First-principles data

| formula | space group | method | result |
|---|---|---|---|
| SrMgPdZn | R3m | DFT (r2SCAN) | unit-cell volume (hexagonal axes) 293.9 Å³; number of atoms in the cell 12; volume per atom 24.49 Å³ |
| orthorhombic Pt5W | #65 | PET-MAD-S 1.6 (machine-learned potential) | unit-cell volume 183.9 Å³; number of atoms in the cell 12 |